First-principles data

Task: estimate the r2SCAN result for rhombohedral Fe₃Ge₄As₃ (R-3m).
Answer: magnetic moment 0.00 μB per formula unit

Task: estimate the r²SCAN+rVV10 result for cotunnite-type MnF₂ (Pnma) (remark: not the ground state).
Answer: magnetic moment 5.00 μB per formula unit